Simulation summary

MoAl$_{2}$O$_{6}$ [P4$_{2}$/mnm], (110)-oriented surface | DFT-r2SCAN | surface ionization energy 7.49 eV
LaSc(PO4)2 [P-3m1], (0001) surface, ending in half a plane of LaO2 over P, from the bulk band edges | DFT-HSE06 | surface ionization energy 6.13 eV
NbCu$_{3}$O$_{4}$ [Pnma], (010)-oriented surface | DFT-r2SCAN | surface ionization energy 5.20 eV
orthorhombic MgSiN$_{2}$, (100)-oriented surface, top layer N, then MgSi, N and N, from the bulk band edges | DFT-r2SCAN | surface ionization energy 5.68 eV